MACE-MPA-0 (machine-learned potential) predicts that rhombohedral Cd5S4Se [R3m] has a cell volume (hexagonal axes, 30 atoms) of 811.6 Å³ and a volume per atom of 27.05 Å³. SevenNet-0 (machine-learned potential) predicts that Sr3Ca3PbS8 [R-3m] has a cell volume (hexagonal axes) of 1218 Å³, a number of formula units Z of 3 and a volume per atom of 27.06 Å³. DFT (PBEsol) gives CsKBe2Br6 [Cm] a cell volume of 628.1 Å³ and a number of atoms in the cell of 20. DFT (PBEsol) gives tetragonal Cr2Tl [I4/mmm] a cell volume (6 atoms) of 87.72 Å³. DFT (r2SCAN) gives monoclinic IrAlSi [C2/m] a cell volume of 175.7 Å³ and a number of atoms in the cell of 12. B3LYP predicts that hexagonal Re2C [P6_3/mmc] has a cell volume of 70.56 Å³ and a number of formula units Z of 2. DFT (PBE) gives LuSi2NbO8 [I-4m2] a cell volume of 267.3 Å³, a number of atoms in the cell of 24 and a volume per atom of 11.14 Å³. rev-vdW-DF2 gives beta′-molybdenum trioxide a cell volume of 419.6 Å³ and a number of formula units Z of 8.